Calculated properties

When BiWO$_{4}$ (No. 63) is calculated with r2SCAN+U, the compression modulus is 138 GPa. When Ca$_{6}$Rh$_{2}$N (No. 14) is calculated with r2SCAN, the compression modulus is 41 GPa.